Simulation summary

| Compound | Symmetry | Method | Result |
|---|---|---|---|
| Ba2PbCeO6 | #14 | DFT (r2SCAN) | principal EFG component Vzz at the Ba site -6.00 ×10²¹ V/m²; (Vxx − Vyy)/Vzz at the Ba site 0.18; unsigned quadrupole coupling constant (QCC) of Ba 34.2 MHz; highest pure quadrupole resonance frequency of barium 17.2 MHz; principal EFG component Vzz at the Pb site -1.37 ×10²¹ V/m²; (Vxx − Vyy)/Vzz at the Pb site 0.89 |
| SrPtAgGa2 | #129 | DFT (r2SCAN) | principal EFG component Vzz at the Sr site 3.04 ×10²¹ V/m²; (Vxx − Vyy)/Vzz at the Sr site 0.00; unsigned quadrupole coupling constant (QCC) of Sr 22.4 MHz; highest pure quadrupole resonance frequency of strontium 3.74 MHz; principal EFG component Vzz at the Ag site 4.32 ×10²¹ V/m²; (Vxx − Vyy)/Vzz at the Ag site 0.00 |
| Rb2NaTlBr6 | P21/c | r2SCAN+rVV10 | principal EFG component Vzz at the Rb site 1.17 ×10²¹ V/m²; (Vxx − Vyy)/Vzz at the Rb site 0.91; unsigned quadrupole coupling constant (QCC) of Rb 3.77 MHz; highest pure quadrupole resonance frequency of rubidium 2.13 MHz; principal EFG component Vzz at the Na site -0.147 ×10²¹ V/m²; (Vxx − Vyy)/Vzz at the Na site 0.66 |
| SrYAgTe3 | P21/m | r2SCAN+rVV10 | principal EFG component Vzz at the Ag site 1.63 ×10²¹ V/m²; (Vxx − Vyy)/Vzz at the Ag site 0.23; principal EFG component Vzz at the Sr site -2.21 ×10²¹ V/m²; (Vxx − Vyy)/Vzz at the Sr site 0.36; unsigned quadrupole coupling constant (QCC) of Sr 16.3 MHz; highest pure quadrupole resonance frequency of strontium 2.69 MHz |
| CaEuAu2Bi2 | #156 | r2SCAN+rVV10 | principal EFG component Vzz at the Ca site 0.64 ×10²¹ V/m²; (Vxx − Vyy)/Vzz at the Ca site 0.00; unsigned quadrupole coupling constant (QCC) of Ca 0.630 MHz; highest pure quadrupole resonance frequency of calcium 0.135 MHz; principal EFG component Vzz at the Eu site 3.23 ×10²¹ V/m²; (Vxx − Vyy)/Vzz at the Eu site 0.00 |
| Mg30NiAlO32 | P4/mmm | r2SCAN+U | principal EFG component Vzz at the Ni site -20.1 ×10²¹ V/m²; (Vxx − Vyy)/Vzz at the Ni site 0.00; unsigned quadrupole coupling constant (QCC) of Ni 78.8 MHz; highest pure quadrupole resonance frequency of nickel 39.4 MHz; principal EFG component Vzz at the Al site -4.12 ×10²¹ V/m²; (Vxx − Vyy)/Vzz at the Al site 0.00 |
| Ti3Si | #63 | DFT (r2SCAN) | principal EFG component Vzz at the Si site -1.45 ×10²¹ V/m²; (Vxx − Vyy)/Vzz at the Si site 0.49 |
| AgSn2TeSe2 | #36 | r2SCAN+rVV10 | principal EFG component Vzz at the Ag site 8.15 ×10²¹ V/m²; (Vxx − Vyy)/Vzz at the Ag site 0.02; principal EFG component Vzz at the Sn site -5.45 ×10²¹ V/m²; (Vxx − Vyy)/Vzz at the Sn site 0.43; principal EFG component Vzz at the Te site -21.4 ×10²¹ V/m²; (Vxx − Vyy)/Vzz at the Te site 0.98 |
| Hf3Zr3MnBi2 | #189 | DFT (r2SCAN) | principal EFG component Vzz at the Hf site -6.43 ×10²¹ V/m²; (Vxx − Vyy)/Vzz at the Hf site 0.22; unsigned quadrupole coupling constant (QCC) of Hf 524 MHz; highest pure quadrupole resonance frequency of hafnium 112 MHz; principal EFG component Vzz at the Zr site -7.32 ×10²¹ V/m²; (Vxx − Vyy)/Vzz at the Zr site 0.65 |
| NbIrP | #189 | DFT (r2SCAN) | principal EFG component Vzz at the Nb site -9.41 ×10²¹ V/m²; (Vxx − Vyy)/Vzz at the Nb site 0.22; unsigned quadrupole coupling constant (QCC) of Nb 72.8 MHz; highest pure quadrupole resonance frequency of niobium 12.1 MHz |
| Li8ThO6 | #148 | DFT (r2SCAN) | principal EFG component Vzz at the Th site -42.7 ×10²¹ V/m²; (Vxx − Vyy)/Vzz at the Th site 0.00; unsigned quadrupole coupling constant (QCC) of Th 3211 MHz; highest pure quadrupole resonance frequency of thorium 963 MHz; principal EFG component Vzz at the O site -2.65 ×10²¹ V/m²; (Vxx − Vyy)/Vzz at the O site 0.27 |
| Fr2LiTaTe4 | Fddd | r2SCAN+rVV10 | principal EFG component Vzz at the Fr site 12.0 ×10²¹ V/m²; (Vxx − Vyy)/Vzz at the Fr site 0.98; principal EFG component Vzz at the Li site -0.055 ×10²¹ V/m²; (Vxx − Vyy)/Vzz at the Li site 0.20; unsigned quadrupole coupling constant (QCC) of Li 0.053 MHz; highest pure quadrupole resonance frequency of lithium 0.027 MHz |
| BaYPd2Ga2 | #164 | DFT (r2SCAN) | principal EFG component Vzz at the Ba site -12.5 ×10²¹ V/m²; (Vxx − Vyy)/Vzz at the Ba site 0.00; unsigned quadrupole coupling constant (QCC) of Ba 71.1 MHz; highest pure quadrupole resonance frequency of barium 35.5 MHz; principal EFG component Vzz at the Pd site 9.17 ×10²¹ V/m²; (Vxx − Vyy)/Vzz at the Pd site 0.00 |
| Rb2NaCo(CN)6 | #14 | DFT (r2SCAN) | principal EFG component Vzz at the Rb site -1.91 ×10²¹ V/m²; (Vxx − Vyy)/Vzz at the Rb site 0.64; unsigned quadrupole coupling constant (QCC) of Rb 6.17 MHz; highest pure quadrupole resonance frequency of rubidium 3.29 MHz; principal EFG component Vzz at the Na site -0.177 ×10²¹ V/m²; (Vxx − Vyy)/Vzz at the Na site 0.81 |
| Y12Cu6Al | Im-3 | DFT (r2SCAN) | principal EFG component Vzz at the Al site 0.00 ×10²¹ V/m² |
| Sr2Rh2Si | #15 | DFT (r2SCAN) | principal EFG component Vzz at the Si site 3.46 ×10²¹ V/m²; (Vxx − Vyy)/Vzz at the Si site 0.77 |